First-principles data

Calculations on Co2GaAl2 (P3m1, #156) with MACE-MPA-0 (machine-learned potential) yield a unit cell volume (Z = 1) of 68.65 Å³.

Calculations on Pb6O (P-31c, #163) with PBEsol yield a unit cell volume (Z = 2) of 370.3 Å³ and a volume per atom of 26.45 Å³.

Calculations on Cs2NbHO3 (I4mm, #107) with r²SCAN yield a unit cell volume (Z = 2) of 258.3 Å³ and a volume per atom of 18.45 Å³.

With r²SCAN, we obtain for Ta8NiSi3 (P422, #89) a unit cell volume of 190.7 Å³ and a number of formula units Z of 1.

With r2SCAN+rVV10, we obtain for Cs4KBr5 (I4/mmm, #139) a unit cell volume of 900.0 Å³ and a number of formula units Z of 2.

Calculations on Ti2Nb2Si3 (R-3m, #166) with PBEsol yield a unit cell volume (hexagonal axes) of 347.1 Å³ and a number of formula units Z of 3.

Calculations on Be2Ge2P3Bi (C2, #5) with optB86b-vdW yield a unit cell volume (Z = 2) of 316.6 Å³.

Calculations on Mo3Co3N (Fd-3m) with r2SCANh yield a unit cell volume (Z = 16) of 1344 Å³.

Calculations on PrCuGa3 (I4mm, #107) with r2SCAN+rVV10 yield a unit cell volume of 183.5 Å³ and a number of atoms in the cell of 10.

With r2SCAN+rVV10, we obtain for K3Na3ScBr8 (R-3m) a unit cell volume (hexagonal axes, Z = 3) of 1406 Å³.

With r2SCAN+rVV10, we obtain for LiH2SI (Pmma) a unit cell volume of 195.0 Å³, a number of formula units Z of 2 and a volume per atom of 19.50 Å³.

With r²SCAN, we obtain for K2CaCd2O4 (C2/m, #12) a unit cell volume of 316.6 Å³ and a number of atoms in the cell of 18.

Calculations on Ti4N3S (P63/mmc, #194) with r²SCAN yield a unit cell volume (Z = 2) of 171.4 Å³ and a volume per atom of 10.71 Å³.

With r²SCAN, we obtain for pyrochlore neodymium zirconate a unit cell volume (Z = 8) of 1228 Å³.

Calculations on corundum-type vanadium sesquioxide with SevenNet-0 (machine-learned potential) yield a unit cell volume (hexagonal axes) of 322.0 Å³ and a number of atoms in the cell of 30.

With MACE-MPA-0 (machine-learned potential), we obtain for SrPbTi2O6 (Pmm2, #25) a unit cell volume (Z = 1) of 128.6 Å³.

Calculations on ErPdP (Pnma, #62) with r²SCAN yield a unit cell volume of 209.3 Å³ and a number of formula units Z of 4.

Calculations on LaWB4 (P6/mmm, #191) with r²SCAN yield a unit cell volume of 64.68 Å³ and a number of atoms in the cell of 6.

With LDA, we obtain for IrAl5 (P4/mmm, #123) a unit cell volume (6 atoms) of 90.83 Å³.

With r²SCAN, we obtain for SrRu2S5 (I4/mcm) a unit cell volume (Z = 4) of 605.8 Å³.

Calculations on Fe3Mn (R-3m, #166) with MACE-MPA-0 (machine-learned potential) yield a unit cell volume (hexagonal axes, 12 atoms) of 137.2 Å³.

Calculations on C14H13N5O5S (P-1) with r2SCAN+rVV10 yield a unit cell volume of 717.4 Å³ and a number of formula units Z of 2.

Calculations on TlLa2AlTa2O10 (C2/c) with r²SCAN yield a unit cell volume (Z = 4) of 883.2 Å³ and a volume per atom of 13.80 Å³.

Calculations on Mg2Zn3O5 (C2, #5) with MACE-MPA-0+D3(BJ) (machine-learned potential) yield a unit cell volume of 240.3 Å³ and a number of formula units Z of 2.